Computed values

GFN1-xTB (tight binding) predicts that wurtzite gallium phosphide has a conventional cell volume (4 atoms) of 90.19 Å³.
DFT (PBE) predicts that Sn3Si5 (space group P-43m) has a unit-cell volume of 206.6 Å³ and a number of atoms in the cell of 8.
MACE-MPA-0+D3(BJ) (machine-learned potential) predicts that Ba3Pb2O7 (space group I4/mmm) has a unit cell volume (24 atoms) of 413.5 Å³.
HISS+SOC gives Sn2Zn2SSe3 (space group R3m) a volume of the unit cell (hexagonal axes) of 697.0 Å³ and a number of formula units Z of 3.